First-principles data

Sr2Al3 in Fdd2
functional: r2SCAN meta-GGA
shear modulus μ: 24 GPa
Young modulus: 59 GPa

tetragonal Pd2ZnAl in P4/mmm, No. 123
functional: r2SCAN meta-GGA
shear modulus μ: 42.6 GPa
Young modulus: 117 GPa
Poisson's ratio ν: 0.38
D_calc: 9.01 g/cm^3
bulk modulus under hydrostatic loading: 163 GPa
elastic anisotropy index Aᵁ: 5.4